formula; space group; system; method; remark; result
Au2ZnSiO4; I-4, No. 82; -; hybrid DFT (HSE06); doubtful; calculated smallest direct gap 0.838 eV
ordered Mg0.5Cd0.5Se; P-4m2, No. 115; -; WC; -; calculated smallest direct gap 1.237 eV
NaLi2Sb; Amm2, No. 38; -; CAM-B3LYP; -; calculated smallest direct gap 3.364 eV
ordered Hg0.25Zn0.75S0.75Se0.25; P3m1, No. 156; -; HSE06@PBE; -; calculated smallest direct gap 1.082 eV
ordered Zn0.5Mg0.5Se0.25Te0.75; R3m, No. 160; +1% strain applied along the [11-20] axis; GW (G0W0@r2SCAN); -; calculated smallest direct gap 2.754 eV
Mg2Zn4Se5Te; Cm, No. 8; (100) plane strained biaxially by +2%; GW (G0W0@r2SCAN); -; calculated smallest direct gap 2.422 eV
CdHg3O4; Pm; +2% biaxial strain in the (010) plane, other dimensions held; r2SCAN+D3(BJ); -; calculated smallest direct gap 1.325 eV
CdHg2ZnTe4; P-4m2; +2% biaxial strain in the (110) plane, other dimensions held; GW (G0W0@HSE06); -; calculated smallest direct gap 0.702 eV
RbSc2TlSe4; P-6m2, No. 187; same cell size and shape as RbY2TlSe4; HSE12s; -; "calculated smallest direct gap 2.741 eV; directionally averaged hole effective mass (harmonic mean) 0.684 m₀"
Ag2ZnGa2S5; Cm; -1% biaxial strain in the (001) plane; WC; -; calculated smallest direct gap 0.603 eV
CsYS2; P6_3/mmc, No. 194; -; DD-RSH-CAM; -; calculated smallest direct gap 4.486 eV
La2PbI2; R-3m, No. 166; (001) plane strained biaxially by -1%; M05-2X; -; "calculated smallest direct gap 2.997 eV; median of the optical transition energies 5.949 eV"
Mg5SSe4; Immm; +3.6% uniaxial strain along [010], other dimensions held; DFT (r2SCAN); -; calculated smallest direct gap 2.561 eV
LiHfPtAl; F-43m, No. 216; same cell size and shape as LiHfPtIn; GW (G0W0@HSE06); -; calculated smallest direct gap 2.355 eV
tungsten disulfide; -; two-dimensional (2D) nanosheet, biaxial strain ε∥ = -1%; GLLB-SC; -; calculated smallest direct gap 2.588 eV
ordered In0.8Ga0.2P0.8Sb0.2; Imm2, No. 44; P = 3 GPa; GW (G0W0@r2SCAN); -; calculated smallest direct gap 1.056 eV